Computed values

Stillinger-Weber (force field) gives Cd7STe6 in I-4m2, tetragonal a unit cell volume (28 atoms) of 911.9 Å³.